Task: estimate the DFT (r2SCAN) result for trigonal Ba<sub>4</sub>Fe<sub>3</sub>TiO<sub>12</sub> in P3m1 (remark: the magnetic order is undecided).
Answer: net magnetic moment μ 0.2 μ_B/atom

Task: estimate the DFT (PBE) result for LiCaAs in Pnma.
Answer: net magnetic moment μ 0.0 μ_B/atom

Q: What does r2SCAN+D3 give for lanthanum iridium iodide (La₂IrI₂) in R3̄m?
A: The net magnetic moment μ is 0.0 μ_B/atom.

Q: What does DFT (PBE) give for tetragonal LaNiBe<sub>3</sub> in I4mm?
A: The net magnetic moment μ is 0.0 μ_B/atom.

Task: estimate the DFT (r2SCAN) result for LiCoRhO4 in Imma.
Answer: net magnetic moment μ 0.1 μ_B/atom

Q: What does optB86b-vdW give for rhombohedral InSBr (indium sulfide bromide) in R3m?
A: The net magnetic moment μ is 0.0 μ_B/atom.

Q: What does DFT (r2SCAN) give for monoclinic Co<sub>2</sub>O<sub>3</sub> (cobalt(III) oxide) in C2/m?
A: The net magnetic moment μ is 0.0 μ_B/atom.

Task: estimate the DFT (r2SCAN) result for rhombohedral Li<sub>3</sub>Al<sub>2</sub>Ta<sub>3</sub>O<sub>12</sub> in R3.
Answer: net magnetic moment μ 0.0 μ_B/atom

Task: estimate the r2SCAN+rVV10 result for CaBiS2Cl in C2/m.
Answer: net magnetic moment μ 0.0 μ_B/atom

Q: What does DFT (r2SCAN) give for rhombohedral NaCuV<sub>2</sub>O<sub>6</sub> in R-3?
A: The net magnetic moment μ is 0.0 μ_B/atom.

Task: estimate the DFT (r2SCAN) result for monoclinic Tb<sub>2</sub>W<sub>2</sub>C<sub>3</sub> in C2/m (remark: 4f moments left out).
Answer: net magnetic moment μ 0.0 μ_B/atom

Q: What does DFT (r2SCAN) give for Ba2EuSbO6 in R-3 (remark: the magnetic order is undecided)?
A: The net magnetic moment μ is 0.6 μ_B/atom.

Task: estimate the DFT (r2SCAN) result for hexagonal Nd<sub>2</sub>Zn<sub>3</sub>P<sub>4</sub> in P6<sub>3</sub>/mmc (remark: 4f moments left out).
Answer: net magnetic moment μ 0.0 μ_B/atom

Task: estimate the DFT (r2SCAN) result for orthorhombic KCaH<sub>3</sub> in Pnma.
Answer: net magnetic moment μ 0.0 μ_B/atom

Q: What does r2SCAN+rVV10 give for orthorhombic SrAg<sub>2</sub>GeS<sub>4</sub> in I222?
A: The net magnetic moment μ is 0.0 μ_B/atom.

Task: estimate the DFT (r2SCAN) result for Li2In3 in I4/mmm.
Answer: net magnetic moment μ 0.0 μ_B/atom

Q: What does r2SCAN+rVV10 give for AlOI in Pmmn?
A: The net magnetic moment μ is 0.0 μ_B/atom.

Q: What does DFT (r2SCAN) give for cubic Sc<sub>4</sub>Ir<sub>7</sub>As<sub>6</sub> in Im-3m?
A: The net magnetic moment μ is 0.0 μ_B/atom.

Task: estimate the DFT (r2SCAN) result for tetragonal K<sub>2</sub>MgCl<sub>4</sub> in I4/mmm.
Answer: net magnetic moment μ 0.0 μ_B/atom

Task: estimate the DFT (PBE) result for triclinic HfTiTa<sub>2</sub>O<sub>6</sub> in P-1.
Answer: net magnetic moment μ 0.0 μ_B/atom

Task: estimate the r2SCAN+D3 result for trigonal Ta<sub>3</sub>SeI<sub>7</sub> in P3m1.
Answer: net magnetic moment μ 0.0 μ_B/atom

Q: What does DFT (PBEsol) give for rhombohedral BaSr<sub>3</sub>Pt<sub>2</sub> in R3m?
A: The net magnetic moment μ is 0.0 μ_B/atom.

Q: What does DFT (r2SCAN) give for tetragonal Ba<sub>2</sub>SnSi<sub>2</sub>O<sub>8</sub> in P4bm?
A: The net magnetic moment μ is 0.0 μ_B/atom.

Task: estimate the DFT (PBE) result for SrRh2B2 in I4/mmm.
Answer: net magnetic moment μ 0.0 μ_B/atom